Simulation summary

formula  space group  functional  unit-cell volume (18 atoms) [Å³]
monoclinic K2CaSnGeS4  Cm, monoclinic  SevenNet-0+D3(BJ) (machine-learned potential)  458.1